Simulation summary

At the r2SCAN+rVV10 level, Pm-3m Cu3Au(111) on P6/mmm TaB2(0001) shows a work of separation of 4.17 J/m², a shortest distance across of 2.57 Å and a contact potential of 0.03 eV.

At the r2SCAN+rVV10 level, I4/mmm In(001) on Pmmn Cu3Ge(001) shows a work of separation of 1.57 J/m², a shortest distance across of 2.62 Å and a contact potential of -0.494 eV.

At the r2SCAN+rVV10 level, R-3m TlBiTe2(0001) on P21/m Zn3Mo2O9(001) shows a work of separation of 0.430 J/m², a shortest distance across of 2.73 Å and an interface dipole of -0.443 eV.

According to r2SCAN+rVV10, SrPd₂ (110) grown on Cu (110), lattice match 4 has a work of separation of 2.82 J/m², a shortest distance across of 2.39 Å and a contact potential of -0.648 eV.

At the r2SCAN+rVV10 level, MgGeP₂ (100) grown on Mg₃Nb₆O₁₁ (0001) shows a work of separation of 1.19 J/m², a shortest distance across of 2.49 Å and an interface dipole of 1.75 eV.

At the r2SCAN+rVV10 level, PtTe (0001) grown on ScTe (101̄0) shows a work of separation of 0.49 J/m², a shortest distance across of 2.90 Å and a contact potential of 1.25 eV.

At the r2SCAN+rVV10 level, TbZn (111) grown on Ba₃V₂O₈ (0001) (remark: this method failed a lab check: work of separation) shows a work of separation of 1.21 J/m².

According to r2SCAN+rVV10, Pcca BiGaO3(001) on Fm-3m LaN(100) has a work of separation of 1.19 J/m², a shortest distance across of 2.40 Å and an interface dipole of 2.44 eV.